First-principles data

Crystal; Symmetry; Case; expt.; Method; Remark; Result
CdSnZn2Te4; #12; (010) in-plane biaxial strain of +3%; -; r²SCAN; -; frequency of the lowest Γ-point optical mode (negative values denote imaginary frequencies) -62.90 cm-1
B5PAs3Sb; R3m; -; -; PBEsol; -; "frequency of the lowest Γ-point optical mode (negative values denote imaginary frequencies) 82.41 cm-1; one-third of the trace of the high-frequency dielectric tensor 10.17; directionally averaged lattice thermal conductivity κ_L at 300 K 232.4 W/(m K); 300 K lattice thermal conductivity (LTC) transverse to the c axis 305.2 W/(m K); Tr(κ_L)/3 at 300 K with zero isotopic mass variance 259.1 W/(m K); long-wavelength refractive index n_∞ averaged over polarisation directions 3.189"
AlP; P42/mnm; -; "AlP (F-43m): thermal conductivity = 0.9 W/(cm K) (300 K); AlP (zincblende, F-43m): thermal conductivity = 90 W/(m K)"; r²SCAN; -; "frequency of the lowest Γ-point optical mode (negative values denote imaginary frequencies) 53.56 cm-1; directionally averaged lattice thermal conductivity κ_L at 300 K 54.99 W/(m K); 300 K lattice thermal conductivity (LTC) transverse to the c axis 46.52 W/(m K); κ_L along the c axis at 300 K 71.94 W/(m K); Tr(κ_L)/3 at 300 K with zero isotopic mass variance 54.99 W/(m K)"
NaC2N2Br; #12; -; -; PBEsol; -; "frequency of the lowest Γ-point optical mode (negative values denote imaginary frequencies) -112.3 cm-1; one-third of the trace of the high-frequency dielectric tensor 2.798; long-wavelength refractive index n_∞ averaged over polarisation directions 1.673"
Ge5S3Se2; #166; -; -; r²SCAN; -; frequency of the lowest Γ-point optical mode (negative values denote imaginary frequencies) -137.4 cm-1
RhCu7; #225; -; -; HSE06; -; frequency of the lowest Γ-point optical mode (negative values denote imaginary frequencies) 101.8 cm-1
Ti; P6/mmm; +1.2% uniaxial strain along [1-100]; -; HSE06; -; frequency of the lowest Γ-point optical mode (negative values denote imaginary frequencies) 93.89 cm-1
K3ZnF6; #2; (001) in-plane biaxial strain of -1.5%; -; r²SCAN; -; frequency of the lowest Γ-point optical mode (negative values denote imaginary frequencies) 48.42 cm-1
rubidium dichloroiodate; #166; -; -; r²SCAN; -; frequency of the lowest Γ-point optical mode (negative values denote imaginary frequencies) 35.96 cm-1
LuInOSe2; #129; -; -; PBEsol; -; frequency of the lowest Γ-point optical mode (negative values denote imaginary frequencies) 23.14 cm-1
TiNb2Mn3; #123; under uniaxial strain of +0.5% in the [100] direction; -; r²SCAN; -; frequency of the lowest Γ-point optical mode (negative values denote imaginary frequencies) 100.7 cm-1
AgCo2Al3; P4/mmm; -; -; HSE06; -; frequency of the lowest Γ-point optical mode (negative values denote imaginary frequencies) 67.01 cm-1
Hf2RhCu3; #99; under 4 GPa pressure; -; PBEsol; -; frequency of the lowest Γ-point optical mode (negative values denote imaginary frequencies) 80.63 cm-1
TaPt3; #123; -; -; optB88-vdW; -; frequency of the lowest Γ-point optical mode (negative values denote imaginary frequencies) 72.79 cm-1
Cd3SnSe3Te; Amm2; -; -; MACE-MPA-0 (machine-learned potential); -; frequency of the lowest Γ-point optical mode (negative values denote imaginary frequencies) -41.36 cm-1
dihafnium sulfide; #194; under uniaxial strain of -1.2% in the [11-20] direction; -; r²SCAN; -; frequency of the lowest Γ-point optical mode (negative values denote imaginary frequencies) 77.91 cm-1
Ca2Rh3Co; #166; -; -; PBEsol; -; frequency of the lowest Γ-point optical mode (negative values denote imaginary frequencies) 103.8 cm-1
Si2CGe; #42; under uniaxial strain of -1.6% in the [001] direction; -; HSE06; -; frequency of the lowest Γ-point optical mode (negative values denote imaginary frequencies) 160.2 cm-1
Ta5WCo4; #123; -; -; PBEsol; -; frequency of the lowest Γ-point optical mode (negative values denote imaginary frequencies) 33.90 cm-1
Au2ZnSiTe4; I-42m; -; -; PET-OMat-S (machine-learned potential); -; frequency of the lowest Γ-point optical mode (negative values denote imaginary frequencies) 14.52 cm-1
Sb4Se4BrCl3; #156; under uniaxial strain of -3.6% in the [1-100] direction; -; MACE-MPA-0+D3(BJ) (machine-learned potential); -; frequency of the lowest Γ-point optical mode (negative values denote imaginary frequencies) 26.73 cm-1
iridium dinitride; #14; uniaxial strain ∥ [100]: +1.5%, transverse dimensions constant; -; B3LYP+SOC; -; frequency of the lowest Γ-point optical mode (negative values denote imaginary frequencies) 171.1 cm-1
SrTiPt2Ga; #119; -; -; PBEsol; -; frequency of the lowest Γ-point optical mode (negative values denote imaginary frequencies) 95.40 cm-1
Hf3Sc2In3; #71; -; -; MACE-MPA-0 (machine-learned potential); -; frequency of the lowest Γ-point optical mode (negative values denote imaginary frequencies) 68.28 cm-1
WPtCd; P4/nmm; -1.5% biaxial strain in the (001) plane; -; r²SCAN; -; frequency of the lowest Γ-point optical mode (negative values denote imaginary frequencies) 31.88 cm-1
BaAgSeF; P4/nmm; +2% uniaxial strain along [100]; -; HSE06; -; frequency of the lowest Γ-point optical mode (negative values denote imaginary frequencies) 47.47 cm-1
Sc4Ga3N7; #71; -; -; r²SCAN; doubtful: two programs disagree under PBEsol; frequency of the lowest Γ-point optical mode (negative values denote imaginary frequencies) -81.59 cm-1
K2CaIBr3; #8; uniaxial strain ∥ [010]: +3%, transverse dimensions constant; -; r²SCAN; -; "frequency of the lowest Γ-point optical mode (negative values denote imaginary frequencies) 40.47 cm-1; one-third of the trace of the high-frequency dielectric tensor 2.842; long-wavelength refractive index n_∞ averaged over polarisation directions 1.686"
RbK3Na2P2; #156; -; -; LC-ωPBE; -; frequency of the lowest Γ-point optical mode (negative values denote imaginary frequencies) 62.71 cm-1
Fe2Ni2Ga; #166; -; -; SevenNet-0 (machine-learned potential); -; frequency of the lowest Γ-point optical mode (negative values denote imaginary frequencies) 136.4 cm-1
TiIrCu; #63; in the ZrIrCu lattice; -; HSE06; -; frequency of the lowest Γ-point optical mode (negative values denote imaginary frequencies) 52.77 cm-1
PdPtH6; R-3; -; -; SevenNet-l3i5 (machine-learned potential); -; frequency of the lowest Γ-point optical mode (negative values denote imaginary frequencies) -432.0 cm-1